| crystal | space group | functional | result |
|---|---|---|---|
| K4ReO4 | C2/m, #12 | r2SCAN meta-GGA | volume of the unit cell 350.8 Å³; number of formula units Z 2 |
| monoclinic arsenic(III) telluride | - | PET-MAD-S 1.6+D3(BJ) (machine-learned potential) | volume of the unit cell (Z = 4) 585.8 Å³ |